Computed values

gold(III) phosphate in I4̄ was studied in DFT (r2SCAN), where its unit cell volume equals 149.4 Å³, its number of formula units Z equals 2 and its volume per atom equals 12.45 Å³.
Within DFT (r2SCAN), Ag₅Mg₂Sn in Pbam is found to have a unit cell volume (16 atoms) of 294.4 Å³.
Within r²SCAN+rVV10, BrRhTe in C2/m is found to have a unit cell volume of 300.7 Å³, a number of formula units Z of 4 and a volume per atom of 25.06 Å³.
Within HSEsol, Cd₂MgO₃ in Cmc2₁ is found to have a unit cell volume of 340.8 Å³, a number of atoms in the cell of 24 and a volume per atom of 14.20 Å³.
Within DFT (r2SCAN), Al₃C₄Ti₂ in P6₃/mmc is found to have a unit cell volume (18 atoms) of 193.4 Å³ and a volume per atom of 10.74 Å³.
zinc chromate in I4̄ was studied in DFT (r2SCAN), where its unit cell volume equals 226.7 Å³ and its number of formula units Z equals 2.
Within DFT (r2SCAN), Sc2O2Te in P63/mmc is found to have a unit cell volume of 158.6 Å³ and a number of atoms in the cell of 10.
Within DFT (PBEsol), NiAs-type PtSn in P6₃/mmc is found to have a unit cell volume of 80.10 Å³ and a number of formula units Z of 2.
Ba₂HgO₄Sr in P2/m was studied in SCAN+rVV10, where its unit cell volume (8 atoms) equals 152.1 Å³.
Within PET-OMat-S (machine-learned potential), Ag₂AlLiSc₄ in R3̄m is found to have a unit cell volume (hexagonal axes, Z = 3) of 487.2 Å³.
Within PET-OMAD-S (machine-learned potential), MgPt₂Si₂Sr in P3̄m1 is found to have a unit cell volume of 113.0 Å³ and a number of atoms in the cell of 6.
Within DFT (PBE), BrHf₂S₅Sb in Pc is found to have a unit cell volume of 653.2 Å³, a number of atoms in the cell of 18 and a volume per atom of 36.29 Å³.
Within PET-OMat-S (machine-learned potential), Ni₂PdSn₄ in C2/m is found to have a unit cell volume of 269.7 Å³, a number of formula units Z of 2 and a volume per atom of 19.26 Å³.
alpha-tellurium dioxide in P4₁2₁2 was studied in r²SCAN+rVV10, where its unit cell volume equals 174.8 Å³, its number of formula units Z equals 4 and its volume per atom equals 14.56 Å³.
Within DFT (PBEsol), CsGaOSe in Pmm2 is found to have a unit cell volume (4 atoms) of 99.86 Å³.
Within PET-OMat-S (machine-learned potential), Ge₂LuMn₂ in I4/mmm is found to have a unit cell volume (10 atoms) of 163.1 Å³ and a volume per atom of 16.31 Å³.
Within r²SCAN+U+rVV10, K₂O₉Se₂V in Cc is found to have a unit cell volume (56 atoms) of 766.1 Å³.
Gd2HfN3 in P-3m1 was studied in DFT (r2SCAN), where its unit cell volume (6 atoms) equals 83.04 Å³ and its volume per atom equals 13.84 Å³.
SrSnSe2 in P4/mmm was studied in PET-OMAD-S (machine-learned potential), where its unit cell volume (4 atoms) equals 112.7 Å³ and its volume per atom equals 28.17 Å³.
ZrNiZnSi2 in I-4m2 was studied in DFT (PBEsol), where its unit cell volume equals 141.3 Å³ and its number of atoms in the cell equals 10.
Ge₂In₂Sr₃ in Immm was studied in DFT (r2SCAN), where its unit cell volume (Z = 2) equals 429.2 Å³ and its volume per atom equals 30.66 Å³.
Within DFT-LDA, MoS₃SeTi in R3m is found to have a unit cell volume (hexagonal axes) of 320.3 Å³ and a number of atoms in the cell of 18.
ScTaPb4 in F222 was studied in DFT (PBE), where its unit cell volume (24 atoms) equals 602.2 Å³.
IrNi₁₃O₁₄ in R3̄ was studied in r²SCAN+U, where its unit cell volume (hexagonal axes) equals 783.7 Å³ and its number of atoms in the cell equals 84.
Nb₃Sn₂Ta in Amm2 was studied in DFT (r2SCAN), where its unit cell volume equals 229.2 Å³ and its number of formula units Z equals 2.
Within r²SCAN+U, F₅NV₄ in I4₁/amd is found to have a unit cell volume (40 atoms) of 482.4 Å³ and a volume per atom of 12.06 Å³.
B₅InN₅P in Amm2 was studied in PBE+D3(BJ), where its unit cell volume equals 263.2 Å³, its number of atoms in the cell equals 24 and its volume per atom equals 10.97 Å³.
Na2MgC2O6 in R-3 was studied in DFT (r2SCAN), where its unit cell volume (hexagonal axes) equals 341.8 Å³ and its number of atoms in the cell equals 33.
Within mBEEF, RuSi₂Zr₂ in P4/mbm is found to have a unit cell volume of 163.9 Å³, a number of atoms in the cell of 10 and a volume per atom of 16.39 Å³.
Within DFT (PBE), Si₂TiZr in Pmn2₁ is found to have a unit cell volume (8 atoms) of 130.8 Å³.
RbCl in Pm-3m was studied in DFT-LDA, where its unit cell volume equals 54.14 Å³ and its number of atoms in the cell equals 2.
Within DFT (r2SCAN), C₅Si₃Ta₂ in R3m is found to have a unit cell volume (hexagonal axes) of 368.8 Å³, a number of formula units Z of 3 and a volume per atom of 12.29 Å³.